antiperovskite Sr₃PbO(110) slab (#221)
functional: r2SCAN
r2SCAN-calculated energy of nondissociative adsorption of NH₃: -0.65 eV